Calculated properties

Calculations on chromium disilicide (No. 139) with optB88-vdW yield a unit cell volume (Z = 2) of 72.38 Å³ and a volume per atom of 12.06 Å³.
With PBEsol, we obtain for C15 HfNi2 a unit cell volume (Z = 8) of 319.1 Å³.
Calculations on K2Na3IO6 (No. 12) with r²SCAN+rVV10 yield a unit cell volume of 330.5 Å³ and a number of atoms in the cell of 24.
Calculations on MoGeSi (No. 107) with PET-MAD-S 1.6 (machine-learned potential) yield a unit cell volume (6 atoms) of 84.73 Å³.
With r²SCAN+rVV10, we obtain for AlSnTaO6 (No. 150) a unit cell volume of 287.6 Å³, a number of formula units Z of 3 and a volume per atom of 10.65 Å³.
Calculations on pyrochlore Lu2Hf2O7 (Fd-3m) with r²SCAN+D3(BJ)-ATM yield a unit cell volume (Z = 8) of 1107 Å³.
With OFR2, we obtain for Zr5Zn4Al (No. 123) a unit cell volume of 181.0 Å³, a number of atoms in the cell of 10 and a volume per atom of 18.10 Å³.
With PBE, we obtain for W3RuN4 (No. 156) a unit cell volume (8 atoms) of 94.25 Å³ and a volume per atom of 11.78 Å³.
Calculations on double perovskite strontium ferromolybdate (No. 87) with MACE-MPA-0 (machine-learned potential) yield a unit cell volume (Z = 2) of 258.0 Å³ and a volume per atom of 12.90 Å³.
With AM05, we obtain for Ti4FeRh (No. 123) a unit cell volume (6 atoms) of 86.02 Å³ and a volume per atom of 14.34 Å³.
Calculations on CaLaGdCu6 (P6/mmm) with PBEsol yield a unit cell volume of 338.1 Å³ and a number of formula units Z of 2.
Calculations on L21 Ni2NbAl with r2SCAN yield a unit cell volume (16 atoms) of 210.2 Å³.
With N12, we obtain for AgTi7 (No. 225) a unit cell volume of 535.5 Å³ and a number of atoms in the cell of 32.
With r2SCAN, we obtain for CsInSb2As2 (No. 5) a unit cell volume (12 atoms) of 445.6 Å³ and a volume per atom of 37.13 Å³.
Calculations on ScNaO2 (No. 166) with PBEsol yield a unit cell volume (hexagonal axes) of 168.8 Å³, a number of atoms in the cell of 12 and a volume per atom of 14.07 Å³.
Calculations on Mg2CdZnTe4 (No. 160) with MS0 yield a unit cell volume (hexagonal axes) of 786.0 Å³, a number of formula units Z of 3 and a volume per atom of 32.75 Å³.
With r2SCAN, we obtain for In3AlP3Bi (No. 8) a unit cell volume (16 atoms) of 431.0 Å³ and a volume per atom of 26.94 Å³.
Calculations on Na3ScTi2Se6 (C2/m) with r2SCAN yield a unit cell volume of 528.5 Å³ and a number of formula units Z of 2.
With r2SCAN, we obtain for Cu2MgGeSe4 (No. 82) a unit cell volume of 362.1 Å³ and a number of formula units Z of 2.
Calculations on NiAl2O4 (Imma) with r²SCAN+U yield a unit cell volume (28 atoms) of 260.4 Å³ and a volume per atom of 9.300 Å³.
With rev-vdW-DF2, we obtain for GaB7N8 (No. 44) a unit cell volume of 312.6 Å³ and a number of formula units Z of 2.
With r²SCAN+rVV10, we obtain for InHCl4 (C2/c) a unit cell volume (24 atoms) of 641.0 Å³.
With MS2, we obtain for GeSi7 (No. 121) a unit cell volume (16 atoms) of 325.3 Å³.
Calculations on TiWCu2Rh2 (Imm2) with r²SCAN+SOC yield a unit cell volume (12 atoms) of 166.6 Å³.
Calculations on Zr3Pd4As4 (I-42m) with r2SCAN yield a unit cell volume (Z = 2) of 446.0 Å³ and a volume per atom of 20.27 Å³.
Calculations on BiGaS2Te (No. 44) with r2SCAN yield a unit cell volume of 664.5 Å³ and a number of formula units Z of 4.
With r2SCAN, we obtain for VNiGe (Pnma) a unit cell volume of 157.9 Å³ and a number of formula units Z of 4.
With LDA, we obtain for tetragonal barium acetylide a unit cell volume (6 atoms) of 130.0 Å³.
Calculations on Y4SbS2 (No. 63) with r2SCAN yield a unit cell volume (Z = 4) of 694.4 Å³.
Calculations on Li2BaZn2 (No. 166) with r2SCAN yield a unit cell volume (hexagonal axes, 30 atoms) of 750.0 Å³.
Calculations on covellite copper monosulfide with MS2 yield a unit cell volume (Z = 6) of 201.4 Å³.
With PET-OMAD-S+D3(BJ) (machine-learned potential), we obtain for β-V2O5 (P21/m) a unit cell volume of 153.2 Å³ and a number of formula units Z of 2.